First-principles data

crystal & space group & theory & magnetic moment at the dysprosium sites with 4f moments omitted [Bohr magnetons] & magnetic moment at the boron sites with 4f moments omitted [Bohr magnetons] \\
\hline
B$_6$Co$_{12}$Dy & R$\bar{3}$m & r²SCAN & -0.09 & -0.06 \\